Task: estimate the DFT (r2SCAN) result for Ag2InAlTe4 (I-4).
Answer: band edge's slope at 300 K (conduction edge at a fixed lattice) -0.18 meV/K, band edge's zero point shift (conduction edge at a fixed lattice) -16 meV and band edge's shift at 300 K (conduction edge at a fixed lattice) -61 meV

Task: estimate the DFT (r2SCAN) result for CdIn2Se4 (I-42m).
Answer: band edge's slope at 300 K (conduction edge at a fixed lattice) -0.24 meV/K, band edge's zero point shift (conduction edge at a fixed lattice) -27 meV and band edge's shift at 300 K (conduction edge at a fixed lattice) -84 meV